Formula	Space group	Theory	Unit cell volume [Å³]	Number of atoms in the cell	Volume per atom [Å³]
ordered Ga0.6Al0.4P0.4Sb0.6	I-4m2	DFT-PBEsol	502.9	20	25.15